| crystal | space group | theory | result |
|---|---|---|---|
| YNi4In | F-43m | DFT-PBEsol | cell volume V 335.6 Å³; number of formula units Z 4 |
| ZrPtIn | P-62m | WC | cell volume V 174.2 Å³; number of atoms in the cell 9; volume per atom 19.36 Å³ |
| Ba2Pt | Pnma | r2SCAN+rVV10 | cell volume V 421.1 Å³; number of formula units Z 4 |
| indium(II) selenide (InSe) | P63mc | DFT-PBE | cell volume V (Z = 2) 133.8 Å³; volume per atom 33.44 Å³ |
| Zr2HfSnTe8 | P2/m | WC | cell volume V 363.5 Å³; number of formula units Z 1; volume per atom 30.29 Å³ |
| SrLu2Se4 | Pnma | r2SCAN+rVV10 | cell volume V (Z = 4) 735.8 Å³ |
| SrSnTe2 | Cm | DFT-PBEsol | cell volume V (8 atoms) 272.5 Å³ |
| Tl2TaSI5 | I4mm | DFT-HSE06 | cell volume V 741.1 Å³; number of formula units Z 2 |